Computed values

Holes in lanthanum borogermanate stillwellite [No. 144] was studied in HSE06 with spin–orbit coupling, where its maximum power factor per unit relaxation time (PF/τ) at 300 K equals 17 ×10¹⁰ W/(m K² s), its maximum power factor per unit relaxation time (PF/τ) at 600 K equals 21 ×10¹⁰ W/(m K² s) and its maximum power factor per unit relaxation time (PF/τ) at 900 K equals 22 ×10¹⁰ W/(m K² s).